DFT results

Cl5MnPbRb (C2/c, #15)
functional: r2SCAN+U+rVV10
band center ε_3d − E_VBM of occupied Mn states: -2.77 eV
electron occupation of the 3p subshell per chlorine atom: 5.6
band center ε_3p − E_VBM of occupied Cl states: -2.05 eV

MnNpI6 (P-31m)
functional: r2SCAN+U+rVV10
band center ε_5p − E_VBM of occupied I states: -1.63 eV

Br2Cl2Ga2I4Pd (C2/m, #12)
functional: r2SCAN+rVV10
band center ε_5p − E_VBM of occupied I states: -2.00 eV
electron occupation of the 4p subshell per bromine atom: 5.3
band center ε_4p − E_VBM of occupied Br states: -1.80 eV
electron occupation of the 3p subshell per chlorine atom: 5.4
band center ε_3p − E_VBM of occupied Cl states: -2.21 eV

GeTe4V (Cmc21, #36)
functional: r2SCAN+rVV10
band center ε_5s − E_VBM of occupied Te states: -11.17 eV
electron occupation of the 5p subshell per tellurium atom: 4.2
band center ε_5p − E_VBM of occupied Te states: -2.84 eV